Computed values

Ga2TlP3 (space group I-4m2) was studied in LDA, where its unit cell volume (12 atoms) equals 263.0 Å³ and its volume per atom equals 21.92 Å³.
Ga4BSb5 (space group I-4) was studied in r2SCAN, where its volume of the unit cell equals 526.1 Å³, its number of atoms in the cell equals 20 and its volume per atom equals 26.30 Å³.
B1 PbTe was studied in PBEsol, where its unit cell volume equals 265.8 Å³ and its number of formula units Z equals 4.
AlGaAu2Ca (space group I-4m2) was studied in r²SCAN+SOC, where its unit cell volume equals 201.2 Å³, its number of atoms in the cell equals 10 and its volume per atom equals 20.12 Å³.
Within PET-MAD (a learned potential that was trained on r²SCAN), at its own relaxed structure and not DFT's, GaP is found to have a volume of the conventional unit cell (Z = 4) of 161.8 Å³.
cubic CaSiO3 perovskite (space group Pm-3m) was studied in PBEsol, where its cell volume V (Z = 1) equals 45.52 Å³ and its volume per atom equals 9.105 Å³.
AgZnSc2 (space group Fm-3m) was studied in HSE06, where its unit cell volume equals 314.2 Å³ and its number of formula units Z equals 4.
Within r²SCAN+D4, NbSCl3 (space group P2/c) is found to have a volume of the unit cell of 497.6 Å³ and a number of atoms in the cell of 20.
Within vdW-DF3-opt1, Au3SF2 (space group Immm) is found to have a unit cell volume of 201.4 Å³, a number of formula units Z of 2 and a volume per atom of 16.78 Å³.
Within BEEF-vdW, GdCoGa2 (space group Cmmm) is found to have a volume of the unit cell (16 atoms) of 299.4 Å³.
MnRh7 (space group Fm-3m) was studied in r2SCAN, where its unit cell volume equals 439.4 Å³ and its number of formula units Z equals 4.
Within HSE06, IrCo3Sc2 (space group R-3m) (remark: doubtful: a missing or small moment may come from starting with too little spin, or none) is found to have a conventional cell volume (hexagonal axes, 18 atoms) of 247.5 Å³.